Calculated properties

ordered Mg0.25Cd0.25Zn0.5 [Cmmm, #65] | MACE-MPA-0 (machine-learned potential) | compression modulus 44 GPa
PbSi3Ge4 [R3m] | PET-MAD-S 1.6 (machine-learned potential) | compression modulus 65 GPa